Calculated properties

| Formula | Symmetry | Theory | Result |
|---|---|---|---|
| GdScO3 | Pnma | r2SCAN meta-GGA | rms displacement of Gd along the a axis at 298 K 0.064 Å; RMS atomic displacement (Gd, b axis, 298 K) 0.077 Å; Gd c-axis RMS displacement at 298 K 0.071 Å; rms displacement of Sc along the a axis at 298 K 0.061 Å; RMS atomic displacement (Sc, b axis, 298 K) 0.062 Å; Sc c-axis RMS displacement at 298 K 0.063 Å |
| Zr3N2 | Immm | r2SCAN meta-GGA | rms displacement of Zr along the a axis at 298 K 0.055 Å; RMS atomic displacement (Zr, b axis, 298 K) 0.062 Å; Zr c-axis RMS displacement at 298 K 0.058 Å; rms displacement of N along the a axis at 298 K 0.064 Å; RMS atomic displacement (N, b axis, 298 K) 0.064 Å; N c-axis RMS displacement at 298 K 0.066 Å |
| Ga<sub>2</sub>GeS | I-42d, #122 | r2SCAN meta-GGA | Ga c-axis RMS displacement at 298 K 0.101 Å; rms thermal displacement of Ga atoms normal to the c axis at 298 K 0.101 Å; Ge c-axis RMS displacement at 298 K 0.094 Å; rms thermal displacement of Ge atoms normal to the c axis at 298 K 0.094 Å; S c-axis RMS displacement at 298 K 0.091 Å; rms thermal displacement of S atoms normal to the c axis at 298 K 0.090 Å |
| farringtonite Mg3(PO4)2 | P21/c | r2SCAN meta-GGA | rms displacement of Mg along the a axis at 298 K 0.079 Å; RMS atomic displacement (Mg, b axis, 298 K) 0.074 Å; Mg c-axis RMS displacement at 298 K 0.082 Å; rms displacement of P along the a axis at 298 K 0.064 Å; RMS atomic displacement (P, b axis, 298 K) 0.067 Å; P c-axis RMS displacement at 298 K 0.071 Å |
| MnRhTeO<sub>6</sub> | P-31c, #163 | r2SCAN+U | Mn c-axis RMS displacement at 298 K 0.078 Å; rms thermal displacement of Mn atoms normal to the c axis at 298 K 0.073 Å; Rh c-axis RMS displacement at 298 K 0.069 Å; rms thermal displacement of Rh atoms normal to the c axis at 298 K 0.056 Å; Te c-axis RMS displacement at 298 K 0.067 Å; rms thermal displacement of Te atoms normal to the c axis at 298 K 0.057 Å |
| strontium monoxide | P6<sub>3</sub>/mmc, #194 | r2SCAN meta-GGA | Sr c-axis RMS displacement at 298 K 0.078 Å; rms thermal displacement of Sr atoms normal to the c axis at 298 K 0.076 Å; O c-axis RMS displacement at 298 K 0.085 Å; rms thermal displacement of O atoms normal to the c axis at 298 K 0.089 Å |
| Ga<sub>2</sub>Si<sub>2</sub>O<sub>7</sub> | P2<sub>1</sub>/c, #14 | r2SCAN meta-GGA | rms displacement of O along the a axis at 298 K 0.085 Å; RMS atomic displacement (O, b axis, 298 K) 0.080 Å; O c-axis RMS displacement at 298 K 0.081 Å |
| BeSnN<sub>2</sub> (beryllium tin nitride) | I-42d, #122 | r2SCAN meta-GGA | Be c-axis RMS displacement at 298 K 0.075 Å; rms thermal displacement of Be atoms normal to the c axis at 298 K 0.072 Å; Sn c-axis RMS displacement at 298 K 0.059 Å; rms thermal displacement of Sn atoms normal to the c axis at 298 K 0.059 Å; N c-axis RMS displacement at 298 K 0.066 Å; rms thermal displacement of N atoms normal to the c axis at 298 K 0.065 Å |
| SrMg2O3 | Immm | r2SCAN meta-GGA | rms displacement of O along the a axis at 298 K 0.084 Å; RMS atomic displacement (O, b axis, 298 K) 0.071 Å; O c-axis RMS displacement at 298 K 0.076 Å |
| barium sulphate | Pnma, #62 | r2SCAN meta-GGA | rms displacement of Ba along the a axis at 298 K 0.092 Å; RMS atomic displacement (Ba, b axis, 298 K) 0.122 Å; Ba c-axis RMS displacement at 298 K 0.101 Å; rms displacement of S along the a axis at 298 K 0.092 Å; RMS atomic displacement (S, b axis, 298 K) 0.101 Å; S c-axis RMS displacement at 298 K 0.092 Å |
| V2O3(OH)2 | C2/m | r2SCAN+U+rVV10 | rms displacement of H along the a axis at 298 K 0.175 Å; RMS atomic displacement (H, b axis, 298 K) 0.145 Å; H c-axis RMS displacement at 298 K 0.115 Å |
| calcium metaborate dihydrate | C2/c, #15 | r2SCAN meta-GGA | rms displacement of Ca along the a axis at 298 K 0.084 Å; RMS atomic displacement (Ca, b axis, 298 K) 0.082 Å; Ca c-axis RMS displacement at 298 K 0.132 Å; rms displacement of H along the a axis at 298 K 0.151 Å; RMS atomic displacement (H, b axis, 298 K) 0.143 Å; H c-axis RMS displacement at 298 K 0.175 Å |
| La<sub>5</sub>Sn<sub>2</sub>O<sub>12</sub> (lanthanum tin oxide) | C2/m, #12 | r2SCAN meta-GGA | rms displacement of La along the a axis at 298 K 0.074 Å; RMS atomic displacement (La, b axis, 298 K) 0.076 Å; La c-axis RMS displacement at 298 K 0.072 Å; rms displacement of Sn along the a axis at 298 K 0.065 Å; RMS atomic displacement (Sn, b axis, 298 K) 0.060 Å; Sn c-axis RMS displacement at 298 K 0.072 Å |
| Ruddlesden–Popper dipotassium nickel tetrafluoride | - | r2SCAN+U | K c-axis RMS displacement at 298 K 0.106 Å; rms thermal displacement of K atoms normal to the c axis at 298 K 0.125 Å; Ni c-axis RMS displacement at 298 K 0.088 Å; rms thermal displacement of Ni atoms normal to the c axis at 298 K 0.076 Å; F c-axis RMS displacement at 298 K 0.116 Å; rms thermal displacement of F atoms normal to the c axis at 298 K 0.121 Å |
| Ta<sub>2</sub>MoO<sub>6</sub> (tantalum molybdenum oxide) | P-31m, #162 | r2SCAN+U | Ta c-axis RMS displacement at 298 K 0.067 Å; rms thermal displacement of Ta atoms normal to the c axis at 298 K 0.057 Å; Mo c-axis RMS displacement at 298 K 0.053 Å; rms thermal displacement of Mo atoms normal to the c axis at 298 K 0.055 Å; O c-axis RMS displacement at 298 K 0.074 Å; rms thermal displacement of O atoms normal to the c axis at 298 K 0.071 Å |
| ordered Mg<sub>0.5</sub>Cd<sub>0.5</sub>Se | Pc, #7 | r2SCAN+rVV10 | rms displacement of Mg along the a axis at 298 K 0.142 Å; RMS atomic displacement (Mg, b axis, 298 K) 0.147 Å; Mg c-axis RMS displacement at 298 K 0.136 Å; rms displacement of Cd along the a axis at 298 K 0.146 Å; RMS atomic displacement (Cd, b axis, 298 K) 0.159 Å; Cd c-axis RMS displacement at 298 K 0.145 Å |
| Mg<sub>3</sub>(BO<sub>3</sub>)(OH)<sub>3</sub> | P6<sub>3</sub>/m, #176 | r2SCAN meta-GGA | O c-axis RMS displacement at 298 K 0.085 Å; rms thermal displacement of O atoms normal to the c axis at 298 K 0.076 Å |
| α-CdSO4 | Pmn21 | r2SCAN meta-GGA | rms displacement of Cd along the a axis at 298 K 0.097 Å; RMS atomic displacement (Cd, b axis, 298 K) 0.126 Å; Cd c-axis RMS displacement at 298 K 0.121 Å; rms displacement of S along the a axis at 298 K 0.089 Å; RMS atomic displacement (S, b axis, 298 K) 0.090 Å; S c-axis RMS displacement at 298 K 0.095 Å |
| Cs<sub>3</sub>Ac<sub>3</sub>ThSe<sub>8</sub> (cesium actinium thorium selenide) | R-3m, #166 | r2SCAN+rVV10 | Se c-axis RMS displacement at 298 K 0.119 Å; rms thermal displacement of Se atoms normal to the c axis at 298 K 0.111 Å |
| double perovskite La<sub>2</sub>CoIrO<sub>6</sub> | - | r2SCAN+U | rms displacement of La along the a axis at 298 K 0.080 Å; RMS atomic displacement (La, b axis, 298 K) 0.078 Å; La c-axis RMS displacement at 298 K 0.076 Å; rms displacement of Co along the a axis at 298 K 0.074 Å; RMS atomic displacement (Co, b axis, 298 K) 0.072 Å; Co c-axis RMS displacement at 298 K 0.068 Å |
| BaSr<sub>3</sub>Bi<sub>2</sub>O (barium strontium bismuth oxide) | I4mm, #107 | r2SCAN+rVV10 | O c-axis RMS displacement at 298 K 0.133 Å; rms thermal displacement of O atoms normal to the c axis at 298 K 0.092 Å |
| MgTiRh4Zn2 | P4/mmm | r2SCAN meta-GGA | Mg c-axis RMS displacement at 298 K 0.075 Å; rms thermal displacement of Mg atoms normal to the c axis at 298 K 0.076 Å; Ti c-axis RMS displacement at 298 K 0.073 Å; rms thermal displacement of Ti atoms normal to the c axis at 298 K 0.072 Å; Rh c-axis RMS displacement at 298 K 0.067 Å; rms thermal displacement of Rh atoms normal to the c axis at 298 K 0.067 Å |
| Ba2SnTe2S2 | P21/m | r2SCAN+rVV10 | rms displacement of Ba along the a axis at 298 K 0.128 Å; RMS atomic displacement (Ba, b axis, 298 K) 0.128 Å; Ba c-axis RMS displacement at 298 K 0.107 Å; rms displacement of Sn along the a axis at 298 K 0.108 Å; RMS atomic displacement (Sn, b axis, 298 K) 0.114 Å; Sn c-axis RMS displacement at 298 K 0.108 Å |
| Ba<sub>3</sub>NbF<sub>10</sub> (barium niobium fluoride) | Cmcm, #63 | r2SCAN meta-GGA | rms displacement of Ba along the a axis at 298 K 0.093 Å; RMS atomic displacement (Ba, b axis, 298 K) 0.094 Å; Ba c-axis RMS displacement at 298 K 0.101 Å; rms displacement of Nb along the a axis at 298 K 0.077 Å; RMS atomic displacement (Nb, b axis, 298 K) 0.081 Å; Nb c-axis RMS displacement at 298 K 0.073 Å |